MnBeSe₂ (No. 122) by hybrid DFT (HSE06) (remark: not the ground state) => magnetic moment 5.0 μB per formula unit
Ba3Mo2O9 (C2/c) by hybrid DFT (HSE06) => magnetic moment 0.00 μB/formula unit
Ti6Co7Al16 (Fm-3m) by DFT (r2SCAN) => net magnetic moment 3.73 μB per formula unit
MgRh₆Ni (No. 12) by DFT-LDA => total spin moment 0.00 μB/formula unit
CaCo₂PtO₆ (No. 65) by DFT (r2SCAN) => net moment per formula unit 1.67 μB
calcium sulfite (No. 11) by DFT (PBE) => total spin moment 0.00 μB/formula unit
MgAu₂CoC (No. 123) by hybrid DFT (HSE06) (remark: another spin order may be lower) => net moment per formula unit 1.87 μB
MnCoGa (No. 107) by DFT (r2SCAN) => total magnetic moment 5.00 μB per formula unit
GdRh2Si2 (I4/mmm) by optB86b-vdW (remark: in its own antiferromagnetic order) => total spin moment per formula unit 0.00 μB
FePtInO5 (R3m) by r²SCAN+U => total magnetic moment 0.00 μB/formula unit
NbRhZn2 (Fm-3m) by DFT (r2SCAN) (remark: the magnetic order is undecided) => total magnetic moment per formula unit 0.22 μB
IrPd₈Au₃Sb₁₂ (No. 162) by DFT (r2SCAN) => magnetic moment 0.00 μB per formula unit
Hf₃Ta₂V₂O₁₃ (No. 12) by DFT (PBE) => net moment 0.00 μB/formula unit
POF3 (R-3m) by r²SCAN+D4 => total spin moment per formula unit 0.00 μB
Y₂NiSi₂ (No. 12) by DFT (r2SCAN) => net moment per formula unit 0.7 μB
BeZnSb₄ (No. 76) by DFT (r2SCAN) => magnetic moment per formula unit 0.00 μB
GdBr₂I (No. 63) by DFT (PBEsol) (remark: another spin order may be lower) => total magnetic moment per formula unit 7.0 μB
LaTh₂NiSi (No. 38) by DFT (r2SCAN) => net moment 0.00 μB per formula unit
Mg₃Cu₂ZnO₆ (No. 6) by rVV10 => net magnetic moment 0.00 μB per formula unit
ErV₂Ga₄ (No. 139) by DFT (PBEsol) (remark: other calculations of this phase find no net moment) => net moment 2.82 μB per formula unit
HgMnS₂ (No. 166) by DFT (r2SCAN) => total spin moment 0.00 μB/formula unit
LiMo₂O₃(PO₄)₂ (No. 11) by r²SCAN+U => magnetic moment 0.50 μB/formula unit
LaMnGaO₅ (No. 55) by r²SCAN+U => net moment per formula unit 0.00 μB
Ba8Rh2Ag (C2/m) by DFT (r2SCAN) => net moment 0.35 μB per formula unit
Cs₃MnFe₂F₉ (No. 194) by PBE+U => total spin moment per formula unit 0.00 μB
CuCrTeO6 (Pc) by r²SCAN+U => total spin moment 1.00 μB per formula unit
CsSbTe₂ (No. 166) by DFT (PBE) => magnetic moment 0.00 μB/formula unit
SrMgCd₂ (No. 63) by DFT (PBE) => magnetic moment 0.00 μB per formula unit
SnV₄O₁₂ (No. 5) by hybrid DFT (HSE06) => net magnetic moment per formula unit 0.00 μB
Co₆Al₅Si (No. 65) by DFT (r2SCAN) (remark: other calculations of this phase find no net moment) => total magnetic moment per formula unit 2.13 μB
Mg₃TiO₄ (No. 164) by r²SCAN+U (remark: the magnetic order is undecided) => magnetic moment 0.67 μB/formula unit
Cu2Te (Fm-3m) by r²SCAN+rVV10 => magnetic moment per formula unit 0.00 μB